Calculated properties

Te₂SeO₇ [Pmn2₁] by r2SCAN+rVV10, harmonic -> first phonon band gap edge ratio from r2SCAN (upper/lower, 1 when there is no gap) 1.06, zero-point vibrational energy (ZPVE) from the r2SCAN meta-GGA 68.6 meV per atom, harmonic vibrational entropy at 298 K from r2SCAN 219 J/(mol K)
YMn₂GaC (yttrium manganese gallium carbide) [Cmcm] by r²SCAN -> E_hull 58 meV per atom, cohesion energy 4.56 eV atom⁻¹, total density of states (TDOS) at EF 0.32 per eV per atom, band-structure Sommerfeld coefficient γ_band 3.80 mJ/(mol K²), volumetric mass density 6.11 g/cc
TiSTe [P2/m] by PBEsol+DMFT -> γ 2.691 mJ/(mol K²)
Li₃PuBr₈ (lithium plutonium bromide) [C2/m] by r2SCAN+rVV10 -> E_hull 93 meV per atom, cohesion energy 3.15 eV atom⁻¹, total density of states (TDOS) at EF 0.46 per eV per atom, band-structure Sommerfeld coefficient γ_band 13.0 mJ/(mol K²), volumetric mass density 4.60 g/cc, formation energy with SOC -1.451 eV atom⁻¹